| Formula | Space group | Method | Remark | Optical constant k at λ = 193 nm |
|---|---|---|---|---|
| cubic calcium titanate | #221 | r2SCAN | doubtful: two programs disagree under PBEsol | 0.956 |